First-principles data

Hf3GeN2 in P63/mmc, No. 194 was studied in MACE-MPA-0 (machine-learned potential), where its Voigt–Reuss–Hill shear modulus equals 91.47 GPa, its aggregate Young's modulus Y (VRH) equals 237.1 GPa, its c11 equals 301.7 GPa, its c12 equals 132.3 GPa, its c13 equals 150.1 GPa and its c33 equals 274.2 GPa.
Ga2ScF9 in P-3m1, No. 164 was studied in r²SCAN, where its Voigt–Reuss–Hill shear modulus equals 54.60 GPa, its aggregate Young's modulus Y (VRH) equals 141.8 GPa, its transverse sound velocity vt of the polycrystalline aggregate equals 3.998 km/s and its Debye characteristic temperature from elastic data equals 546.4 K.
Within PET-OMAD-S (machine-learned potential), SrAu2Ga in P63/mmc is found to have a Voigt–Reuss–Hill shear modulus of 22.23 GPa, an aggregate Young's modulus Y (VRH) of 58.87 GPa, a c11 of 111.1 GPa, a c12 of 63.98 GPa, a c13 of 35.30 GPa and a c33 of 57.09 GPa.
Within vdW-DF, TiZnBr6 in Fm-3m, No. 225 is found to have a Voigt–Reuss–Hill shear modulus of 10.31 GPa, an aggregate Young's modulus Y (VRH) of 27.60 GPa, a c11 of 42.67 GPa, a c12 of 21.24 GPa and a c44 of 10.06 GPa.
Ga2InB2P5 in R3m, No. 160 was studied in PET-MAD-S 1.6 (machine-learned potential), where its Voigt–Reuss–Hill shear modulus equals 59.67 GPa, its aggregate Young's modulus Y (VRH) equals 148.1 GPa, its c11 equals 163.5 GPa, its c12 equals 50.15 GPa, its c13 equals 50.16 GPa and its c33 equals 239.9 GPa.
Hf5C4O in R-3m, No. 166 was studied in SevenNet-l3i5 (machine-learned potential), where its Voigt–Reuss–Hill shear modulus equals 108.2 GPa, its aggregate Young's modulus Y (VRH) equals 277.7 GPa, its c11 equals 385.7 GPa, its c12 equals 143.9 GPa, its c13 equals 128.4 GPa and its c33 equals 357.0 GPa.
Within PET-OMat-S (machine-learned potential), Al6Ir2CaSr in Amm2, No. 38 is found to have a Voigt–Reuss–Hill shear modulus of 27.44 GPa, an aggregate Young's modulus Y (VRH) of 73.41 GPa, a ν_VRH of 0.338, a longitudinal sound velocity vl (polycrystalline) of 4.522 km/s, a transverse sound velocity vt of the polycrystalline aggregate of 2.238 km/s and a Debye characteristic temperature from elastic data of 273.6 K.
Within PET-OMat-S (machine-learned potential), Cd2YBiO6 in R3 is found to have a Voigt–Reuss–Hill shear modulus of 51.78 GPa, an aggregate Young's modulus Y (VRH) of 136.6 GPa, a c11 of 215.0 GPa, a c12 of 110.9 GPa, a c13 of 86.93 GPa and a c33 of 156.6 GPa.
In6AgCuNi4 in P2/m, No. 10 was studied in PET-OMat-S (machine-learned potential), where its Voigt–Reuss–Hill shear modulus equals 37.40 GPa, its aggregate Young's modulus Y (VRH) equals 98.50 GPa, its ν_VRH equals 0.317, its longitudinal sound velocity vl (polycrystalline) equals 4.147 km/s, its transverse sound velocity vt of the polycrystalline aggregate equals 2.147 km/s and its Debye characteristic temperature from elastic data equals 269.7 K.
InScN2 in Cmmm, No. 65 was studied in r²SCAN, where its Voigt–Reuss–Hill shear modulus equals 122.2 GPa, its aggregate Young's modulus Y (VRH) equals 304.0 GPa, its ν_VRH equals 0.244, its longitudinal sound velocity vl (polycrystalline) equals 7.485 km/s and its transverse sound velocity vt of the polycrystalline aggregate equals 4.357 km/s.
CdK2GeSe3S in Cmm2, No. 35 was studied in PET-OMat-S (machine-learned potential), where its Voigt–Reuss–Hill shear modulus equals 9.95 GPa, its aggregate Young's modulus Y (VRH) equals 25.64 GPa, its highest Γ-point phonon frequency of the simulation cell equals 345.2 cm^-1, its ΔE relative to the Cm configuration equals 0.407 meV per atom, its ν_VRH equals 0.289 and its longitudinal sound velocity vl (polycrystalline) equals 2.931 km/s.
Within PBEsol, FeMgRbCsH6 in P3m1, No. 156 is found to have a Voigt–Reuss–Hill shear modulus of 12.96 GPa, an aggregate Young's modulus Y (VRH) of 32.44 GPa, a c11 of 35.58 GPa, a c12 of 14.29 GPa and a c13 of -0.50 GPa.
Within PET-OMAD-S (machine-learned potential), Ga3Pd2RhY3 in P-62m, No. 189 is found to have a Voigt–Reuss–Hill shear modulus of 33.27 GPa, an aggregate Young's modulus Y (VRH) of 89.74 GPa, a c11 of 143.4 GPa, a c12 of 67.88 GPa, a c13 of 88.27 GPa and a c33 of 114.3 GPa.
CuKTe in P-6m2, No. 187 was studied in PET-OMat-S (machine-learned potential), where its Voigt–Reuss–Hill shear modulus equals 17.61 GPa, its aggregate Young's modulus Y (VRH) equals 43.72 GPa, its c11 equals 80.60 GPa, its c12 equals 26.29 GPa, its c13 equals 7.85 GPa and its c33 equals 35.66 GPa.
CaPtO3 in Cmcm was studied in PBEsol, where its Voigt–Reuss–Hill shear modulus equals 75.18 GPa, its aggregate Young's modulus Y (VRH) equals 196.0 GPa, its ν_VRH equals 0.303, its longitudinal sound velocity vl (polycrystalline) equals 5.665 km/s and its transverse sound velocity vt of the polycrystalline aggregate equals 3.010 km/s.
V7Ru in Im-3m was studied in MACE-MPA-0 (machine-learned potential), where its Voigt–Reuss–Hill shear modulus equals 65.14 GPa, its aggregate Young's modulus Y (VRH) equals 176.9 GPa, its c11 equals 324.0 GPa, its c12 equals 148.6 GPa, its c44 equals 53.31 GPa and its ν_VRH equals 0.358.
Within MACE-MPA-0+D3(BJ) (machine-learned potential), BiLiOSe in P4/nmm, No. 129 is found to have a Voigt–Reuss–Hill shear modulus of 35.52 GPa, an aggregate Young's modulus Y (VRH) of 91.48 GPa, a c11 of 137.2 GPa, a c12 of 53.37 GPa, a c13 of 43.60 GPa and a c33 of 100.5 GPa.
Cd3PCl3 in Pm, No. 6 (cell parameters taken from Cd3AsCl3) was studied in PBEsol, where its Voigt–Reuss–Hill shear modulus equals 8.29 GPa, its aggregate Young's modulus Y (VRH) equals 21.40 GPa, its ν_VRH equals 0.291, its longitudinal sound velocity vl (polycrystalline) equals 2.798 km/s and its transverse sound velocity vt of the polycrystalline aggregate equals 1.518 km/s.
Al3TaCo2 in Cmmm, No. 65 was studied in PET-OMat-S (machine-learned potential), where its Voigt–Reuss–Hill shear modulus equals 61.55 GPa, its aggregate Young's modulus Y (VRH) equals 161.9 GPa, its ν_VRH equals 0.315, its longitudinal sound velocity vl (polycrystalline) equals 5.456 km/s, its transverse sound velocity vt of the polycrystalline aggregate equals 2.836 km/s and its Debye characteristic temperature from elastic data equals 394.6 K.
Sr2Ge in Fm-3m, No. 225 was studied in PET-OMat-S (machine-learned potential), where its Voigt–Reuss–Hill shear modulus equals 19.87 GPa, its aggregate Young's modulus Y (VRH) equals 47.93 GPa, its c11 equals 67.34 GPa, its c12 equals 7.05 GPa, its c44 equals 14.94 GPa and its ν_VRH equals 0.206.
RhSBr in P3m1, No. 156 was studied in LDA, where its Voigt–Reuss–Hill shear modulus equals 19.73 GPa, its aggregate Young's modulus Y (VRH) equals 51.02 GPa, its c11 equals 132.1 GPa, its c12 equals 38.90 GPa and its c13 equals 24.24 GPa.
IrKO2 in P63/mmc, No. 194 was studied in PET-OMAD-S (machine-learned potential), where its Voigt–Reuss–Hill shear modulus equals 69.90 GPa, its aggregate Young's modulus Y (VRH) equals 177.6 GPa, its c11 equals 305.2 GPa, its c12 equals 122.2 GPa, its c13 equals 53.38 GPa and its c33 equals 168.2 GPa.
RhClIBr in C2, No. 5 was studied in MACE-MPA-0+D3(BJ) (machine-learned potential), where its Voigt–Reuss–Hill shear modulus equals 14.72 GPa, its aggregate Young's modulus Y (VRH) equals 36.92 GPa, its highest Γ-point phonon frequency of the simulation cell equals 262.2 cm^-1, its mixing energy relative to RhClI2 and RhClBr2 in the C2/m structure equals 9.262 meV per atom and its ν_VRH equals 0.254.
Within MACE-MPA-0 (machine-learned potential), Cu3TiS4 in P-43m, No. 215 is found to have a Voigt–Reuss–Hill shear modulus of 22.91 GPa, an aggregate Young's modulus Y (VRH) of 56.21 GPa, a c11 of 76.19 GPa, a c12 of 13.29 GPa, a c44 of 18.50 GPa and a ν_VRH of 0.227.